First-principles data

tetragonal Au1 Br2 Cl1 Fr1 [I4/mmm, tetragonal] by r²SCAN+rVV10 -> hull distance 0.0 meV atom⁻¹, density 6.28 g/cm3, heat of formation with spin-orbit effects included -1.105 eV atom⁻¹
monoclinic Co3 Fe1 Li3 O8 [C2/m, monoclinic] by r²SCAN+U -> hull distance 65 meV atom⁻¹, density 4.93 g/cm3